Calculated properties

At the GGA-PBEsol level, Fe3PtNi4 in Pmmm, orthorhombic (-0.5% axial strain in the [100] direction) shows a longest distance from Ni to its first shell of neighbours of 2.577 Å and a mean transverse strain of 0.141 %.